Simulation summary

C16H11BrO (P1) / HSE06+D3 / conventional cell volume 307.7 Å³ / number of atoms in the cell 29
MoTiC2 (P63/mmc, #194) / DFT (r2SCAN) / cell volume V 80.64 Å³ / number of atoms in the cell 8 / volume per atom 10.08 Å³
C4N5Te3 (P-1) / optPBE-vdW / volume of the unit cell (Z = 2) 416.4 Å³
NbNa2Br4I2 (I4/mmm, #139) / DFT (r2SCAN) / conventional cell volume 604.1 Å³ / number of formula units Z 2
Al3Sc3Fe2O12 (Ia-3d, #230) / r2SCAN+U / volume of the unit cell (Z = 8) 1667 Å³
PbAuAs (R3m, #160) / DFT (r2SCAN) / unit cell volume (hexagonal axes, Z = 3) 289.3 Å³
Ac3RuIr2Sn3 (P-62m) / DFT (r2SCAN) / volume of the unit cell (Z = 1) 221.8 Å³ / volume per atom 24.64 Å³
NiRuBaO6 (P312, #149) / MACE-MPA-0 (machine-learned potential) / volume of the unit cell (Z = 1) 136.1 Å³
CH7N3O3 (P21/c) / DFT (LDA) / unit-cell volume 427.5 Å³ / number of atoms in the cell 56
InSnS2 (P4/mmm) / DFT (r2SCAN) / volume of the conventional unit cell 94.04 Å³ / number of formula units Z 1
SnFe4Sb3 (Amm2, #38) / DFT (r2SCAN) / conventional cell volume (48 atoms) 1025 Å³ / volume per atom 21.36 Å³
Au2SrBa4O8 (I4/mmm, #139) / DFT (r2SCAN) / unit cell volume 511.8 Å³ / number of formula units Z 2 / volume per atom 17.06 Å³
FeW3 (R-3m, #166) / PET-OMat-S (machine-learned potential) / cell volume V (hexagonal axes, Z = 3) 182.2 Å³
Zr6Hf4CsAs8Te4 (P2/m, #10) / DFT (r2SCAN) / unit cell volume 579.6 Å³ / number of formula units Z 1
MgNi (P4/mmm) / DFT (r2SCAN) / unit cell volume 27.35 Å³ / number of formula units Z 1
Cu2MgSe2 (P-4m2, #115) / DFT (r2SCAN) / cell volume V 97.95 Å³ / number of atoms in the cell 5
RbLiDy2O4 (Cmcm) / DFT (r2SCAN) / unit-cell volume 465.0 Å³ / number of atoms in the cell 32
AgTi2 (I4/mmm, #139) / DFT-PBEsol / conventional cell volume (6 atoms) 99.40 Å³
AgPdSrGe2 (F222, #22) / vdW-DF3-opt1 / conventional cell volume 404.3 Å³ / number of formula units Z 4 / volume per atom 20.21 Å³
Cu2LaSi2 (I4/mmm, #139) / DFT (r2SCAN) / unit cell volume (10 atoms) 170.3 Å³
HfZrGe2Si2 (C2, #5) / optB88-vdW / unit cell volume 212.5 Å³ / number of atoms in the cell 12 / volume per atom 17.71 Å³
Nb5TaZrHfS12 (P1, #1) / DFT-PBEsol / unit cell volume (20 atoms) 407.5 Å³
Pb4MgS5 (R-3m, #166) / DFT-PBEsol / volume of the conventional unit cell (hexagonal axes, 30 atoms) 721.1 Å³
InMg5 (R32, #155) / DFT (r2SCAN) / cell volume (hexagonal axes) 404.3 Å³ / number of formula units Z 3
chalcopyrite magnesium silicon nitride (I-42d, #122) / PET-OMAD-S (machine-learned potential) / conventional cell volume (16 atoms) 170.3 Å³
CdNa2Br3Cl (Amm2, #38) / DFT-PBEsol / conventional cell volume (14 atoms) 392.8 Å³
ZnOsS3 (Pmc21) / DFT (r2SCAN) / cell volume V (Z = 2) 180.7 Å³ / volume per atom 18.07 Å³
ThSn2 (Cmcm) / DFT (r2SCAN) / cell volume V 343.2 Å³ / number of formula units Z 4
Al3GaSb2As2 (Pm, #6) / DFT (r2SCAN) / unit cell volume 207.8 Å³ / number of formula units Z 1
gamma′-Co3Ta / DFT-PBEsol / cell volume 46.17 Å³ / number of formula units Z 1
rock-salt barium sulfide (Fm-3m, #225) / r2SCAN-L / conventional cell volume 261.8 Å³ / number of atoms in the cell 8 / volume per atom 32.72 Å³
Ir3Ge (Pm-3m) / hybrid DFT (HSE06) / unit cell volume (Z = 1) 56.52 Å³